Simulation summary

[r2SCAN meta-GGA] FePd12Ag3 in P4/mmm, #123: magnetic moment = 0.39 μB per atom
[HSEsol] SrCuPb in I41md, #109 (remark: without LO-TO splitting): highest Γ-point phonon frequency = 173 cm^-1